{"formula": "trigonal Sn2Pb4Se5Te", "sg": "#156", "xc": "DFT-HSE06", "calculated smallest direct gap [eV]": 0.466}
{"formula": "trigonal AuCuTe2", "sg": "#156", "xc": "DFT-PBEsol", "resistivity at 300 K [μΩ cm]": 44.3}